Computed values

DFT-LDA gives Li8Be4SnGe3 in P-43m a cell volume (16 atoms) of 196.3 Å³. r2SCAN meta-GGA gives V2MoRu5 in Fmm2 a cell volume V (32 atoms) of 441.9 Å³.